Calculated properties

BaV3O8 (P2_1/m), temperature: 300, grain: 50 / Boltzmann equation in PBEsol / mean width of the phonons, as a share of their frequency, at 300 K by the Boltzmann equation in PBEsol: 6.93 % / share of the lattice thermal conductivity that is tunnelling between modes at 300 K by the Boltzmann equation in PBEsol: 49.58 %